Calculated properties

Within DFT-r2SCAN, Cs2K4Be2O5 (C2/m) is found to have a quadrupole coupling size (Be) of 1.55 MHz and a highest NQR line (Be) of 0.781 MHz.

Within DFT-r2SCAN, CuCrTiS4 (Imma) is found to have a quadrupole coupling size (Cr) of 4.11 MHz, a highest NQR line (Cr) of 2.30 MHz, a field gradient Vzz (Ti) of 1.11 ×10²¹ V/m², a field gradient's asymmetry (Ti) of 0.29, a quadrupole coupling size (Ti) of 6.62 MHz and a highest NQR line (Ti) of 1.41 MHz.

Within DFT-r2SCAN, BaAg8As4 (I4/m) is found to have a quadrupole coupling size (As) of 42.7 MHz and a highest NQR line (As) of 21.6 MHz.

Within DFT-r2SCAN, Ag6InSb (Pmm2) is found to have a quadrupole coupling size (Sb) of 71.1 MHz and a highest NQR line (Sb) of 21.3 MHz.